| Crystal | Symmetry | Functional | Remark | Result |
|---|---|---|---|---|
| germanium oxide | I4/m | r²SCAN | - | volume of the unit cell 272.4 Å³; number of formula units Z 8 |
| LaPd2Si | R-3m | HSE06 | - | volume of the unit cell (hexagonal axes, 12 atoms) 241.4 Å³ |
| ScGe2TaO8 | I-4 | PET-MAD-S 1.6 (machine-learned potential) | - | volume of the unit cell (Z = 2) 239.7 Å³; volume per atom 9.987 Å³ |
| beta-zirconium | Im-3m | r²SCAN | - | volume of the unit cell 45.91 Å³; number of atoms in the cell 2; volume per atom 22.95 Å³ |
| ZnTlInO4 | R3m | r²SCAN | - | volume of the unit cell (hexagonal axes) 285.7 Å³; number of atoms in the cell 21 |
| PbSn3Te4 | Pm-3m | HSEsol | - | volume of the unit cell (Z = 1) 253.8 Å³ |
| AsP | P2_1/m | r2SCAN+D4 | - | volume of the unit cell 94.21 Å³; number of atoms in the cell 4 |
| Ca2BiF | P2_1/c | r2SCAN+rVV10 | - | volume of the unit cell (16 atoms) 414.9 Å³; volume per atom 25.93 Å³ |
| Sr2Cd | I4/mmm | r²SCAN | - | volume of the unit cell (6 atoms) 242.3 Å³ |
| LaSiBr | P-3m1 | r2SCAN+rVV10 | - | volume of the unit cell 165.1 Å³; number of atoms in the cell 6; volume per atom 27.52 Å³ |
| Mg2In3 | R-3m | r²SCAN | - | volume of the unit cell (hexagonal axes) 356.4 Å³; number of atoms in the cell 15 |
| IrPdNi4Ge4Si2 | I4mm | r²SCAN | - | volume of the unit cell (24 atoms) 330.8 Å³ |
| Ti2NiRh | P4/mmm | r²SCAN | - | volume of the unit cell 56.16 Å³; number of atoms in the cell 4 |
| In4Pd4BiSb3 | P-43m | PBEsol | - | volume of the unit cell (Z = 1) 271.3 Å³; volume per atom 22.61 Å³ |
| Au5Ni4 | C2/m | PBEsol | - | volume of the unit cell (18 atoms) 254.1 Å³ |
| GeSc2Se2Te2 | I-4m2 | r²SCAN | - | volume of the unit cell 372.3 Å³; number of atoms in the cell 14 |
| Ga6AlInAs6Sb2 | Pm | r²SCAN | - | volume of the unit cell (16 atoms) 398.6 Å³ |
| strontium disilicide | P6_3/mmc | OFR2 | - | volume of the unit cell (6 atoms) 137.0 Å³ |
| CsLiMg2Bi2 | Pmm2 | HSEsol | - | volume of the unit cell (12 atoms) 376.4 Å³ |
| disodium oxide | Fm-3m | revPBE+D3 | - | volume of the unit cell (12 atoms) 177.8 Å³ |
| Cd2TiSnO6 | R3 | PET-OMAD-S (machine-learned potential) | - | volume of the unit cell (hexagonal axes) 371.9 Å³; number of formula units Z 3 |
| TiMo2S5Se | Cm | r2SCAN+D3(BJ) | - | volume of the unit cell (18 atoms) 333.3 Å³ |
| VMoWS4 | Cm | r²SCAN | not the ground state | volume of the unit cell 231.2 Å³; number of atoms in the cell 14; volume per atom 16.51 Å³ |
| Li4Mn2Si3O10 | C2/c | r2SCAN+U | - | volume of the unit cell 839.0 Å³; number of formula units Z 4 |
| Pb3Zr2HfO9 | Pm | MACE-MPA-0 (machine-learned potential) | - | volume of the unit cell (15 atoms) 225.6 Å³ |
| LaNi2Pt3 | Cmmm | PBE | - | volume of the unit cell 207.3 Å³; number of atoms in the cell 12; volume per atom 17.27 Å³ |
| TiCo7 | Fm-3m | r2SCAN+rVV10 | doubtful | volume of the unit cell (Z = 4) 358.3 Å³ |
| stannite copper iron tin sulfide | - | PBEsol | not the ground state | volume of the unit cell 304.0 Å³; number of atoms in the cell 16; volume per atom 19.00 Å³ |
| BaFeSO6 | P312 | mBEEF | - | volume of the unit cell 113.1 Å³; number of formula units Z 1 |
| Mo4S3Se4Te | Cm | r2SCAN+D3(BJ) | - | volume of the unit cell 482.2 Å³; number of formula units Z 2; volume per atom 20.09 Å³ |
| KBaPt4 | F-43m | r2SCAN+rVV10 | - | volume of the unit cell 480.0 Å³; number of formula units Z 4; volume per atom 20.00 Å³ |
| hafnium titanate | I4_1md | PET-OMat-S (machine-learned potential) | - | volume of the unit cell 280.7 Å³; number of atoms in the cell 24 |